Simulation summary

Compound & Symmetry & Functional & L* & a* value & Colour coordinate b* & C*_ab \\
\hline
Au3Sn2Sb2 & C2/m & r2SCAN+rVV10 & 88 & 0.00 & 0.00 & 0.00 \\
ZnAu2Zr & Fm-3m & r²SCAN & 74 & -3 & 1 & 3 \\
GaSc6Sb2 & P-62m & r²SCAN & 72 & 6 & 7 & 10 \\
ZnFe7 & Fm-3m & r²SCAN & 81 & -1 & 6 & 6 \\
Sm2Mo2C3 & C2/m & r²SCAN & 71 & -1 & 1 & 2 \\
La2Ni4AgSn3 & P-4m2 & r²SCAN & 75 & 5 & 5 & 7 \\
Ga3Ag3Mg2 & Pmmm & r²SCAN & 89 & -1 & -2 & 2 \\
Pd6ScLa & P4/mmm & r²SCAN & 78 & -2 & -3 & 4 \\
Sc5YAs6 & C2/m & r²SCAN & 70 & 0.00 & 1 & 1 \\